Simulation summary

Ta2Nb3Al in Cmmm; DFT-r2SCAN; spectral extent of optical hyperbolicity: 0.00 eV; ⟨ε_2^inter⟩ (800–2500 nm): 54
Mg2AgAl in Amm2; DFT-r2SCAN; spectral extent of optical hyperbolicity: 0.00 eV; ⟨ε_2^inter⟩ (800–2500 nm): 43
Hf2CuGa2 in C2/m; DFT-r2SCAN; spectral extent of optical hyperbolicity: 0.00 eV; ⟨ε_2^inter⟩ (800–2500 nm): 35
Hf2S3 in R-3; DFT-r2SCAN; spectral extent of optical hyperbolicity: 0.07 eV; ⟨ε_2^inter⟩ (800–2500 nm): 17
CaPt5Sb2 in Immm; DFT-r2SCAN; spectral extent of optical hyperbolicity: 0.00 eV; ⟨ε_2^inter⟩ (800–2500 nm): 38
Zr3Cu4Ga2 in C2/m; DFT-r2SCAN; spectral extent of optical hyperbolicity: 0.00 eV; ⟨ε_2^inter⟩ (800–2500 nm): 39
AuGe3Te4 in Amm2; r²SCAN+rVV10; spectral extent of optical hyperbolicity: 0.00 eV; ⟨ε_2^inter⟩ (800–2500 nm): 72
La3Rh2Ga4 in C2/m; DFT-r2SCAN; spectral extent of optical hyperbolicity: 0.00 eV; ⟨ε_2^inter⟩ (800–2500 nm): 39
PdGa3Sn in P2_1/m; DFT-r2SCAN; spectral extent of optical hyperbolicity: 0.00 eV; ⟨ε_2^inter⟩ (800–2500 nm): 71
ZrCuZn in Immm; DFT-r2SCAN; spectral extent of optical hyperbolicity: 0.00 eV; ⟨ε_2^inter⟩ (800–2500 nm): 36
Mg6IrZn5 in P2/m; DFT-r2SCAN; spectral extent of optical hyperbolicity: 0.00 eV; ⟨ε_2^inter⟩ (800–2500 nm): 68
La2Rh4GaGe3 in P-4m2; DFT-r2SCAN; spectral extent of optical hyperbolicity: 0.00 eV; ⟨ε_2^inter⟩ (800–2500 nm): 40
Y2IrCu2 in C2/m; DFT-r2SCAN; spectral extent of optical hyperbolicity: 0.00 eV; ⟨ε_2^inter⟩ (800–2500 nm): 36
Cu6AlSi in Pmm2; DFT-r2SCAN; spectral extent of optical hyperbolicity: 0.00 eV; ⟨ε_2^inter⟩ (800–2500 nm): 32
Sc3CS2 in C2/m; DFT-r2SCAN; spectral extent of optical hyperbolicity: 0.14 eV; ⟨ε_2^inter⟩ (800–2500 nm): 1.3
Sc2AgAu4Al in R-3m; DFT-r2SCAN; spectral extent of optical hyperbolicity: 0.00 eV; ⟨ε_2^inter⟩ (800–2500 nm): 48
Sr2PtCu in Amm2; DFT-r2SCAN; spectral extent of optical hyperbolicity: 0.00 eV; ⟨ε_2^inter⟩ (800–2500 nm): 15
CaRhSi3 in I4mm; DFT-r2SCAN; spectral extent of optical hyperbolicity: 0.00 eV; ⟨ε_2^inter⟩ (800–2500 nm): 50
Ba2AgAu2 in Immm; DFT-r2SCAN; spectral extent of optical hyperbolicity: 0.00 eV; ⟨ε_2^inter⟩ (800–2500 nm): 23
La2IrZnIn in P2_1/m; DFT-r2SCAN; spectral extent of optical hyperbolicity: 0.00 eV; ⟨ε_2^inter⟩ (800–2500 nm): 41
Sc4RhPt2Ag in R-3m; DFT-r2SCAN; spectral extent of optical hyperbolicity: 0.00 eV; ⟨ε_2^inter⟩ (800–2500 nm): 39
CaNi2Al2 in P4/nmm; DFT-r2SCAN; spectral extent of optical hyperbolicity: 0.00 eV; ⟨ε_2^inter⟩ (800–2500 nm): 43
La2MgFe2 in Cmmm; DFT-r2SCAN; spectral extent of optical hyperbolicity: 0.00 eV; ⟨ε_2^inter⟩ (800–2500 nm): 34
HfPt3Zn2 in P-3m1; DFT-r2SCAN; spectral extent of optical hyperbolicity: 0.00 eV; ⟨ε_2^inter⟩ (800–2500 nm): 41